Computed values

- Zr₄O₅N₂ in I4cm, tetragonal: HSE net moment 0.00 μB/formula unit
- bismuth bromide (BiBr₃) in P6₃/m, hexagonal: r2SCAN+D4 total spin moment per formula unit 0.00 μB
- CsV₄O₈ in Cm, monoclinic: r²SCAN magnetic moment 5.00 μB/formula unit
- Nb3VS8 in P-6m2: r2SCAN+rVV10 (remark: another spin order may be lower) total spin moment 3.35 μB per formula unit
- CdMnHf2O7 in Cmcm: r²SCAN magnetic moment per formula unit 3.00 μB
- KSr₂NF₂ in P3̄m1, trigonal: r2SCAN+rVV10 magnetic moment 0.00 μB per formula unit
- NbMoCo₆ in P6̄m2, hexagonal: r²SCAN (remark: doubtful) magnetic moment 3.01 μB/formula unit
- strontium subnitride (Sr₂N) in P3̄m1, trigonal: GGA-PBEsol magnetic moment 0.00 μB/formula unit